ZnAl<sub>2</sub>Se<sub>4</sub> (zinc aluminum selenide) (space group No. 121)
functional: r2SCAN
unit cell volume (14 atoms): 336.2 Å³

CuAgAl<sub>2</sub>O<sub>4</sub> (space group No. 10)
functional: MACE-MPA-0 (machine-learned potential)
unit cell volume (Z = 1): 87.50 Å³

AgCuAl<sub>2</sub>S<sub>4</sub> (space group No. 121)
functional: PBEsol
unit cell volume (Z = 2): 308.7 Å³

Li<sub>2</sub>TaPO<sub>6</sub> (space group No. 146)
functional: PBEsol
unit cell volume (hexagonal axes): 266.0 Å³
number of atoms in the cell: 30
volume per atom: 8.868 Å³